Simulation summary

LaV₃O₉ (space group P2₁/m), oxygen-site nitrogen, Wyckoff 4f, x = 0.39, y = 0.59, z = 0.56 by r²SCAN with HSE06 band edges (remark: further charges may be stable) → FWHM at 300 K of the luminescence from electron capture by a centre of charge 0 0.59 eV
Bi₂WO₄(TeO₃)₂ (space group C2/c), hydrogen interstitial, at the chemical potential limit most favorable to the defect by r²SCAN+rVV10 with HSE06 band edges (remark: further charges may be stable) → formation energy ΔE_f with the Fermi level at the center of the bandgap 0.46 eV
Mg₃Te₂Se (space group Cc) by AMSET without the carriers' screening of phonons (r²SCAN's bands fitted to HSE06's, with spin-orbit coupling) → Fröhlich scattering fraction for electrons in the impurity-free crystal at 600 K 96 %, AMSET n-type PF_best/PF_worst at 600 K and the optimal doping for the best axis 1.2, AMSET-calculated best-axis power factor (PF) at 600 K, maximized over electron concentration 6.0 μW/(cm K²), σ (AMSET, n_e = 10¹⁹ cm⁻³, T = 600 K) 94 S/cm, μ_n from AMSET at 600 K and 10¹⁹ electrons/cm³ 59 cm² V⁻¹ s⁻¹
Ti₂VO₆ (space group Pnnm), (100) surface plane, 4.7-Å-thick slab by HSE12s → magnetic moment 0.11 Bohr magnetons per atom
Au2AgZn (space group P4/mmm) by MACE-MPA-0 (machine-learned potential) → frequency of the lowest Γ-point optical mode (negative values denote imaginary frequencies) 56.05 1/cm
In₉Sn₂Bi (space group P4/mmm) by DFT (r2SCAN) → reflectivity at 450 nm 84 %, reflectivity at 550 nm 85 %, reflectivity at 633 nm 83 %, reflectivity at 650 nm 83 %
C₁₄H₈Br₂N₂O₂Re (space group P-1) by r²SCAN+rVV10 → H–C nearest-neighbor distance 1.08 angstrom, C–O nearest-neighbor distance 1.15 angstrom, N–C nearest-neighbor distance 1.33 angstrom, shortest C–C distance 1.36 angstrom, Re–C nearest-neighbor distance 1.90 angstrom, Re–Br nearest-neighbor distance 2.51 angstrom
yttrium thiophosphate (YPS₄) (space group P-1), 600 K by r²SCAN+rVV10 → median mean free path Λ of thermal energy carriers 13 nm, thermal-conductivity-weighted median phonon group velocity 2.1 km s⁻¹, thermal-conductivity-weighted median phonon lifetime 5.7 ps
YbMnO₄ (space group I4₁/amd) by r²SCAN+U → percentage of solar radiation absorbed by an opaque slab 82 %, visible light transmission (VLT) through a 10 nm film 81 %, width of the hyperbolic frequency range 0.00 eV, interband ε_2 averaged over 800–2500 nm 1.9
BaIr₂As₂ (space group I4/mmm) by hybrid DFT (HSE06) → frequency of the lowest Γ-point optical mode (negative values denote imaginary frequencies) 77.39 1/cm
Tl₂PtI₄Br₂ (space group C2/m) by r²SCAN+rVV10 → electron band mass 0.47 m₀
Cd₄SnSe₅ (space group Imm2) by MACE-MPA-0+D3(BJ) (machine-learned potential) → volume per atom 30.5 Å3/atom
Na4CdTl3 (space group P-4m2), (101) surface by DFT (r2SCAN) → surface energy per unit area 0.37 J/m²
K₂NaP (space group F-43m) by DFT (PBEsol) → electron band mass 0.14 m₀
Ti₃Nb₂Zn₃ (space group Immm) by DFT (r2SCAN) → elastic shear modulus 43.6 GPa, E 117 GPa, Poisson coefficient 0.35, crystallographic density D_x 6.75 g/cm3, inverse volume compressibility 126 GPa, universal anisotropy factor A_U 6.9
tetragonal bismuth oxyiodide (space group P4/nmm) by DFT (PBEsol) → calculated band gap 1.54 eV; vs experimental value: band gap 1.74 eV (matlockite, indirect)